GaPO3S (P1) (at 600 K) was studied in r²SCAN, where its cubic-to-harmonic force ratio in percent at classical thermal displacements equals 20.

Within r²SCAN, Sc3Te2S2 (C2/m) (at 600 K) is found to have a cubic-to-harmonic force ratio in percent at classical thermal displacements of 26, a 4ph percentage of the scattering rate of heat-carrying modes of 9 and an off-diagonal contribution to lattice thermal conductivity in percent of 5.

orthorhombic Cu2GeSe3 (Imm2) (at 300 K) was studied in r²SCAN, where its cubic-to-harmonic force ratio in percent at classical thermal displacements equals 23, its 4ph percentage of the scattering rate of heat-carrying modes equals 12 and its off-diagonal contribution to lattice thermal conductivity in percent equals 2.

inverse spinel magnesium gallium oxide (Imma) (at 300 K) was studied in r²SCAN, where its cubic-to-harmonic force ratio in percent at classical thermal displacements equals 16, its 4ph percentage of the scattering rate of heat-carrying modes equals 3 and its off-diagonal contribution to lattice thermal conductivity in percent equals 1.

Within r²SCAN, LaAs₂P₃ (P2₁/m) (at 300 K) is found to have a cubic-to-harmonic force ratio in percent at classical thermal displacements of 18, a 4ph percentage of the scattering rate of heat-carrying modes of 23 and an off-diagonal contribution to lattice thermal conductivity in percent of 5.

Within r²SCAN, lanthanum nickel aluminum sulfide (La₃NiAlS₇) (P6₃) (at 300 K) is found to have a cubic-to-harmonic force ratio in percent at classical thermal displacements of 18, a 4ph percentage of the scattering rate of heat-carrying modes of 4 and an off-diagonal contribution to lattice thermal conductivity in percent of 11.

Within r²SCAN+rVV10, vanadium tungsten selenide (VW₄Se₁₀) (R3m) (at 300 K) is found to have a cubic-to-harmonic force ratio in percent at classical thermal displacements of 13, a 4ph percentage of the scattering rate of heat-carrying modes of 3 and an off-diagonal contribution to lattice thermal conductivity in percent of 0.00.

half-Heusler ErNiSb (F-43m) (at 300 K) was studied in r²SCAN, where its cubic-to-harmonic force ratio in percent at classical thermal displacements equals 14, its 4ph percentage of the scattering rate of heat-carrying modes equals 7 and its off-diagonal contribution to lattice thermal conductivity in percent equals 1.

Within r²SCAN+rVV10, germanium(II) sulfide (P3m1) (at 300 K) is found to have a cubic-to-harmonic force ratio in percent at classical thermal displacements of 17, a 4ph percentage of the scattering rate of heat-carrying modes of 10 and an off-diagonal contribution to lattice thermal conductivity in percent of 0.00.

Within r²SCAN, EuCoOS (P6₃mc) (at 300 K) is found to have a cubic-to-harmonic force ratio in percent at classical thermal displacements of 22, a 4ph percentage of the scattering rate of heat-carrying modes of 10 and an off-diagonal contribution to lattice thermal conductivity in percent of 0.00.

CaLaFeTaO₆ (Pc) (at 600 K) was studied in r²SCAN+U, where its cubic-to-harmonic force ratio in percent at classical thermal displacements equals 22, its 4ph percentage of the scattering rate of heat-carrying modes equals 10 and its off-diagonal contribution to lattice thermal conductivity in percent equals 40.

Within r²SCAN, STAS (Sr₃Al₃TaSi₂O₁₄) (at 600 K) is found to have a cubic-to-harmonic force ratio in percent at classical thermal displacements of 20, a 4ph percentage of the scattering rate of heat-carrying modes of 22 and an off-diagonal contribution to lattice thermal conductivity in percent of 43.

Within r²SCAN+rVV10, CdInSbTe (R3m) (at 300 K) is found to have a cubic-to-harmonic force ratio in percent at classical thermal displacements of 21, a 4ph percentage of the scattering rate of heat-carrying modes of 26 and an off-diagonal contribution to lattice thermal conductivity in percent of 1.

Within r²SCAN, cadmium rhodium oxide (CdRh₂O₄) (Fd3̄m) (at 600 K) is found to have a cubic-to-harmonic force ratio in percent at classical thermal displacements of 20, a 4ph percentage of the scattering rate of heat-carrying modes of 8 and an off-diagonal contribution to lattice thermal conductivity in percent of 5.

Within r²SCAN, zinc scandium aluminum sulfide (ZnScAlS₄) (Imma) (at 600 K) is found to have a cubic-to-harmonic force ratio in percent at classical thermal displacements of 26, a 4ph percentage of the scattering rate of heat-carrying modes of 11 and an off-diagonal contribution to lattice thermal conductivity in percent of 12.

Within r²SCAN+U, paramontroseite vanadium(IV) oxide (at 600 K) is found to have a cubic-to-harmonic force ratio in percent at classical thermal displacements of 20, a 4ph percentage of the scattering rate of heat-carrying modes of 10 and an off-diagonal contribution to lattice thermal conductivity in percent of 12.